DFT results

Compound	Symmetry	Theory	Result
monoclinic Y$_{4}$BiTe$_{2}$Se	P2/m	r²SCAN+rVV10	ħω_p 3.41 eV; root-mean-square Fermi velocity 5.47 ×10⁵ m/s; interconnect figure of merit ρλ 24.6 ×10⁻¹⁶ Ω m²; minimum unscreened plasma frequency 2.99 eV; max. plasma freq. 3.63 eV; best-axis ρλ 21.6 ×10⁻¹⁶ Ω m²
orthorhombic Sc$_{4}$RuRh$_{3}$ intermetallic	Pmmm	DFT (r2SCAN)	absorption cross section per unit volume of a small sphere in water from 400 to 700 nm 20 μm²/μm³; absorption cross section per unit volume of a small sphere in water from 700 to 1350 nm 5.3 μm²/μm³